Crystal & Symmetry & System & Functional & Remark & Result \\
\hline
rhombohedral VTi2ZrN4 & R3m & - & PET-OMAD-S (machine-learned potential) & - & frequency of the lowest Γ-point optical mode (negative values denote imaginary frequencies) 133.0 cm⁻¹ \\
orthorhombic PtV5 & Cmmm & on the lattice of Ta5Pt & r²SCAN & doubtful & frequency of the lowest Γ-point optical mode (negative values denote imaginary frequencies) -377.7 cm⁻¹ \\
rhombohedral InKCl3 & R3 & -0.5% biaxial strain in the (0001) plane & r²SCAN & - & frequency of the lowest Γ-point optical mode (negative values denote imaginary frequencies) 51.14 cm⁻¹; direction-averaged optical dielectric constant 3.120; mean long-wavelength refractive index 1.766 \\
Cd4SSeTe2 & P-42m & +6.75% shear strain between [001] and [100] & GGA-PBEsol & - & frequency of the lowest Γ-point optical mode (negative values denote imaginary frequencies) 37.65 cm⁻¹ \\
monoclinic Sn3Pb3SeS5 & Cm & +1.5% biaxial strain in the (100) plane & r²SCAN & - & frequency of the lowest Γ-point optical mode (negative values denote imaginary frequencies) 37.19 cm⁻¹ \\
cubic CdSe & Fm-3m & -2.4% biaxial strain in the (110) plane & GGA-PBEsol & - & frequency of the lowest Γ-point optical mode (negative values denote imaginary frequencies) 93.95 cm⁻¹ \\
3R-MoSe2 & R3m & +1% uniaxial strain along [1-100] & HSE06+D3 & - & frequency of the lowest Γ-point optical mode (negative values denote imaginary frequencies) 177.0 cm⁻¹ \\
orthorhombic ordered Mg0.5Zn0.5S0.25Te0.75 & Pmm2 & - & r²SCAN & - & frequency of the lowest Γ-point optical mode (negative values denote imaginary frequencies) 49.08 cm⁻¹ \\
monoclinic HfRb2Br4I2 & C2/m & +2.4% uniaxial strain along [010], other dimensions held & r²SCAN & - & frequency of the lowest Γ-point optical mode (negative values denote imaginary frequencies) 17.24 cm⁻¹; direction-averaged optical dielectric constant 3.236; mean long-wavelength refractive index 1.799 \\
MgAl2B2O7 & R32 & - & GGA-PBEsol & - & frequency of the lowest Γ-point optical mode (negative values denote imaginary frequencies) 54.12 cm⁻¹; direction-averaged optical dielectric constant 2.530; isotropic average of the lattice thermal conductivity tensor at room temperature 6.169 W/m-K; lattice thermal conductivity κ⊥ (normal to c) at room temperature 5.777 W/m-K; lattice contribution to the c-axis thermal conductivity at room temperature 6.952 W/m-K; orientation-averaged phonon thermal conductivity at room temperature for isotopically pure material 6.191 W/m-K \\
trigonal AlYMgSi2 & P3m1 & - & GGA-PBEsol & - & frequency of the lowest Γ-point optical mode (negative values denote imaginary frequencies) 159.4 cm⁻¹ \\
orthorhombic MoHfB4 & Immm & - & GGA-PBEsol & - & frequency of the lowest Γ-point optical mode (negative values denote imaginary frequencies) 166.7 cm⁻¹; electron-phonon mass enhancement parameter λ 0.519; electron mean free path (EMFP) at room temperature 7.648 nm \\